monoclinic MnBiCa₂O₆ (P2₁/c, monoclinic)
functional: r2SCAN
largest atomic moment: 2.66 μB
lead of parallel spins over the best other order: -18 meV per magnetic atom

Pt3RhO5 (P2/m)
functional: r2SCAN+rVV10
largest atomic moment: 0.23 μB
magnetisation: 0.03 T
size of the spin polarisation at Fermi level: 37 %
lead of parallel spins over the best other order: -7 meV per magnetic atom

monoclinic OsSb₂O₇ (Cc, monoclinic)
functional: r2SCAN+rVV10
largest atomic moment: 0.53 μB
magnetisation: 0.00 T
size of the spin polarisation at Fermi level: 0.00 %
lead of parallel spins over the best other order: -32 meV per magnetic atom

orthorhombic MnLiP (Pnma, orthorhombic)
functional: r2SCAN
largest atomic moment: 3.92 μB
magnetisation: 0.00 T
lead of parallel spins over the best other order: -364 meV per magnetic atom